At the r2SCAN+rVV10 level, C₈H₈Cl₂CuN₄O₈ (C2/c) shows a Vzz at the Cu nucleus of -11.1 ×10²¹ V/m², a ηQ(Cu) of 0.06, a magnitude of CQ(Cu) of 59.3 MHz, a position of the highest-frequency peak in the copper NQR spectrum of 29.7 MHz, a Vzz at the Cl nucleus of 1.25 ×10²¹ V/m² and a ηQ(Cl) of 0.40.
At the r2SCAN with HSE06 band edges level, V3Si on BeTe(001) (remark: this method failed a lab check: a barrier's change between two contacts on one III–V crystal; this method failed a lab check: a barrier's change between two nitrides or other such compounds on Si or Ge) shows a φBn of 1.74 eV and a φBp of 0.672 eV.
According to r2SCAN, calcium peroxide (Pna2₁) (-1% biaxial strain in the (001) plane) has a lowest zone-centre optic mode frequency (negative when imaginary) of 138.1 cm-1, an average ε∞ of 3.224 and a directionally averaged long-wavelength refractive index of 1.796. Measurements on unstrained CaO2 (tetragonal, I4/mmm) find a refractive index of 1.895 (at 589 nm).
At the r2SCAN+SOC level, ScPtCuIn (F-43m) shows a D(E) averaged from about 0.2 eV below to about 0.2 eV above EF of 0.471 states/eV per atom and a mean carrier speed at the Fermi energy of 5.592 10⁵ m/s.
At the r2SCAN level, Cu₃Ag₂Au₂ (C2/m) shows a second-order elastic constant C46 of -1.2 GPa.
According to r2SCAN, Pd₃Cu₃Au₂ (Pmmm) has a maximum ρλ over the transport axes of 11.1 ×10⁻¹⁶ Ω m².
At the PBEsol level, Mg4ZnSeTe4 (I-4m2) shows a formation energy per atom of -0.80 eV atom⁻¹.
At the r2SCAN+rVV10 level, PrIn₂Cl₅ (Pnma) (remark: without LO-TO splitting) shows a highest Γ-point phonon frequency of 247 cm-1.
According to r2SCAN, the (001) surface of TiMo5Si2 (P-4m2) (ending in Mo2Si over Mo) has a vacuum work function of 4.59 eV.
At the r2SCAN+rVV10 level, amorphous Si-P-Al-O (cation ratio Si:P:Al = 69:21:10) (remark: a learned potential made the glass; this method failed its lab check; its conductivities tend to be low) shows a 100 K thermal conductivity by the Allen-Feldman (AF) method of 0.452 W m-1 K-1, a 150 K thermal conductivity by the Allen-Feldman (AF) method of 0.626 W m-1 K-1, a 200 K thermal conductivity by the Allen-Feldman (AF) method of 0.747 W m-1 K-1, a 250 K thermal conductivity by the Allen-Feldman (AF) method of 0.835 W m-1 K-1, a 400 K thermal conductivity by the Allen-Feldman (AF) method of 0.993 W m-1 K-1 and a 500 K thermal conductivity by the Allen-Feldman (AF) method of 1.05 W m-1 K-1.
According to r2SCAN, Hf4BC2 (Cmcm) has an optical reflectivity R at 450 nm of 39 %, an optical reflectivity R at 550 nm of 47 %, an optical reflectivity R at 633 nm of 47 % and an optical reflectivity R at 650 nm of 47 %.
According to r2SCAN+D4, trigonal GST has a cell volume per atom of 31.6 A^3/atom.
According to HSE06 with spin–orbit coupling, electrons in Sr₂TeF₂ (I4/mmm) has a peak thermoelectric power factor per relaxation time at room temperature of 10 ×10¹⁰ W/(m K² s), a peak thermoelectric power factor per relaxation time at 600 K of 23 ×10¹⁰ W/(m K² s) and a peak thermoelectric power factor per relaxation time at 900 K of 37 ×10¹⁰ W/(m K² s).
At the r2SCAN level, Y₂PdGa₁₀ (I4/mmm) shows an interband imaginary permittivity ε″ at 3 eV of 20 and an interband imaginary permittivity ε″ at 5 eV of 6.7.
According to r2SCAN, the (10-11) surface of Sc₃IrGa₃Si₂ (P-62m) (top layer Ga, then Sc and, on the other side, top layer Sc, then Ga) has a mean surface excess energy per unit area of 1.63 J/m2 and a tensile surface stress averaged over both faces and all in-plane directions of 1.0 N/m.
At the PBEsol level, MnIr₅ (Cmmm) shows a resistivity ρ at 300 K of 11.0 uOhm cm.
According to r2SCAN, Mg₅Ag₂In (I4/mcm) has an Ag 4d partial density of states at the Fermi level per eV per Ag atom of 0.020, an In 5s partial density of states at the Fermi level per eV per In atom of 0.064 and an In 5p partial density of states at the Fermi level per eV per In atom of 0.41.
According to r2SCAN, CaBi2TeSe3 (P2/m) has a net magnetic moment μ of 0.00 Bohr magnetons per atom.
According to r2SCAN, Mg3Rh2Cu (Cmmm) has a plasma frequency ωp of 4.92 eV, a Fermi velocity vF (rms) of 8.30 ×10⁵ m/s, a product of electrical resistivity ρ and carrier mean free path λ of 17.6 ×10⁻¹⁶ Ω m², a lowest plasma frequency ωp of 3.97 eV, a largest intraband plasma frequency of 5.38 eV and a ρλ product along the best axis of 15.2 ×10⁻¹⁶ Ω m².
At the r2SCAN+rVV10 level, Na₂SbBr₅ (C2) shows a formation energy per atom of -1.18 eV atom⁻¹.
According to r2SCAN, fergusonite lanthanum niobate (C2/c) has a hole effective mass at 3° from the normal to the ab plane of 1.4 m_e, a valence-band hole effective mass at an angle of 3° to a of 2.5 m_e and a b-axis hole effective mass of 3.6 m_e.
According to HSE06, BeCN₂ (I-4m2) (+4.5% biaxial strain in the (001) plane) has a calculated minimum direct band gap of 5.426 eV.
At the PET-OMAD-S (machine-learned potential) level, Zr2TaNbO8F2 (P2) (+0.75% biaxial strain in the (001) plane) shows a lowest zone-centre optic mode frequency (negative when imaginary) of 95.59 cm-1.
According to HSE06, Ni₃O₄ (Cmmm) has a magnitude of the largest Ni magnetic moment within atomic spheres of 1.69 μB.
At the r2SCAN+U level, quadruple perovskite CaCu₃Mn₄O₁₂ shows a Vzz at the Ca nucleus of 0.00 ×10²¹ V/m², a Vzz at the Cu nucleus of -7.30 ×10²¹ V/m², a ηQ(Cu) of 0.11, a magnitude of CQ(Cu) of 38.8 MHz, a position of the highest-frequency peak in the copper NQR spectrum of 19.5 MHz and a Vzz at the Mn nucleus of -1.13 ×10²¹ V/m².
At the r2SCAN level, Y₄GePS₂ (P2/m) shows an interband imaginary permittivity ε″ at 0.5 eV of 3.9, an interband imaginary permittivity ε″ at 0.75 eV of 1.7, an interband imaginary permittivity ε″ at 1 eV of 2.4, an interband imaginary permittivity ε″ at 1.25 eV of 3.3, an interband imaginary permittivity ε″ at 1.5 eV of 6.3 and an interband imaginary permittivity ε″ at 2 eV of 7.4.
According to r2SCAN+D3(BJ), a sheet of Ca₂PbI₆ (P-31m) (3 layers) has a cleavage energy of 0.18 J/m2.
According to r2SCAN with HSE06 band edges, a missing O atom in Li₂ScIO₆ (R3) (site 9b at 0.05 0.68 0.29, in equilibrium with the phases into which the crystal would decompose) (remark: further charges may be stable) has a formation energy for EF in the middle of the band gap of 2.46 eV.
At the r2SCAN level, YRh₃Si₂ (P6/mmm) shows a cell volume per atom of 15.9 A^3/atom.
According to r2SCAN+rVV10 with HSE06 band edges, Se on As's site in As2Se3 (C2/m) (site 4i at 0.12 0 0.43) has an unpaired electron number in the q = +1 state of 0.00, an unpaired electron number in the q = 0 state of 1 and an unpaired electron number in the q = -1 state of 0.00.
At the r2SCAN level, HfAuAl (F-43m) shows a vibrational Helmholtz energy A_vib at 50 K of 31 meV per atom, a vibrational Helmholtz energy A_vib at 100 K of 28 meV per atom, a vibrational Helmholtz energy A_vib at 200 K of 9 meV per atom, a vibrational Helmholtz energy A_vib at 298 K of -21 meV per atom, a vibrational Helmholtz energy A_vib at 600 K of -155 meV per atom and a vibrational Helmholtz energy A_vib at 1000 K of -392 meV per atom.
According to r2SCAN+rVV10, Ag2MnGeTe4 (I-42m) (at 300 K) has a lattice thermal conductivity κL in the a direction of 1.1 W m-1 K-1, a lattice thermal conductivity along [010] of 1.1 W m-1 K-1 and a lattice thermal conductivity κl in the c direction of 0.77 W m-1 K-1.